Calculated properties

AlPtNiHf (space group F-43m, cubic) was studied in r²SCAN, where its mean Bader basin volume (Hf) equals 12.3 Å³, its mean Bader basin volume (Ni) equals 15.3 Å³, its mean Bader basin volume (Pt) equals 25.5 Å³ and its mean Bader basin volume (Al) equals 7.8 Å³.

Within r2SCAN+U, cubic CrSr2SbO6 is found to have a field gradient Vzz (Sr) of 0.00 ×10²¹ V/m², a field gradient Vzz (Cr) of -0.01 ×10²¹ V/m², a field gradient's asymmetry (Cr) of 0.00, a quadrupole coupling size (Cr) of 0.035 MHz, a highest NQR line (Cr) of 0.018 MHz and a field gradient Vzz (Sb) of 0.013 ×10²¹ V/m².

alpha-BaZn2As2 (space group Pnma) was studied in r²SCAN, where its static permittivity equals 22.7.

Within r2SCAN shifted to the HSE06 gap, AgBaNaH4 (space group P3m1, trigonal) is found to have a refractive index at 589 nm (across c) of 2.24 and a refractive index at 589 nm (along c) of 2.21.

SnPd4Mg2Ca (space group R-3m, rhombohedral) was studied in r²SCAN, where its plasma frequency equals 5.56 eV, its rms Fermi velocity equals 8.13 ×10⁵ m/s, its resistivity times mean free path equals 13.3 ×10⁻¹⁶ Ω m², its lowest plasma frequency equals 4.74 eV, its highest plasma frequency equals 5.93 eV and its resistivity times mean free path along best axis equals 11.9 ×10⁻¹⁶ Ω m².

Rh4MnTa3 (space group I4/mmm, tetragonal) was studied in MS1, where its energy of formation equals -0.49 eV per atom.

Within TASK, MoAlO2 (space group R-3m) is found to have a calculated band gap of 0.00 eV.

Within r²SCAN, Sr4Al6O12Te (space group I-43m) is found to have a mean Bader basin volume (Sr) of 19.9 Å³, a mean Bader basin volume (Al) of 3.5 Å³, a mean Bader basin volume (O) of 19.9 Å³ and a mean Bader basin volume (Te) of 75.4 Å³.

H-LaBO3 (space group P21/m, monoclinic) (T = 300 K) was studied in r²SCAN, where its lattice thermal conductivity within one 100 nm grain (a) equals 2.3 W/(m K), its lattice thermal conductivity within one 100 nm grain (b) equals 2.2 W/(m K) and its lattice thermal conductivity within one 100 nm grain (c) equals 1.4 W/(m K).

Within r²SCAN, the (010) surface of ZrFe4Si2 (space group Pnnm) (ending in half a plane of Zr over Fe) is found to have a moment within spheres of topmost atoms (Fe) of 2.76 μB.

NaAuF6 (space group R-3) was studied in SevenNet-0+D3(BJ) (machine-learned potential), where its energy of formation equals -1.36 eV per atom.

RaFe2OS2 (space group Pmmn) was studied in r²SCAN, where its sizes of spin moments (with spin-orbit coupling, Fe) equals 2.90 μB.

Within r²SCAN, Au4Ag4Te (space group I4/mmm, tetragonal) is found to have an interband ε2 (3 eV) of 8.0 and an interband ε2 (5 eV) of 5.4.

Within r2SCAN+U, CaVF6 (space group P-1) is found to have an effective density of valence states at 300 K of 1.3e+21 per cm³, a distance to the next valence band of its spin of 2.67 eV and a distance to the valence top of the other spin of 2.72 eV.

Within MACE-MPA-0 (machine-learned potential), SnSc2ZnN4 (space group I-4, tetragonal) is found to have a bulk modulus of 125 GPa.

Al3MgY4 (space group P4/mmm, tetragonal) was studied in r²SCAN, where its shear modulus equals 40.1 GPa, its Young's modulus equals 98.7 GPa, its Poisson ratio equals 0.23, its density equals 3.96 g/cm³, its hydrostatic bulk modulus equals 61.1 GPa and its universal anisotropy index equals 2.7.